First-principles data

- Cs2LiSbBr6 [Amm2]: PBE conventional cell volume 758.8 Å³, number of atoms in the cell 20
- Al4SbAs3 [P-43m]: MACE-MPA-0+D3(BJ) (machine-learned potential) conventional cell volume 191.9 Å³, number of formula units Z 1
- Fe₂ScGe₂ [I4/mmm, no. 139]: r2SCAN conventional cell volume 155.2 Å³, number of atoms in the cell 10, volume per atom 15.52 Å³
- BiHgBaNa [F4̄3m, no. 216]: PBEsol conventional cell volume (16 atoms) 513.0 Å³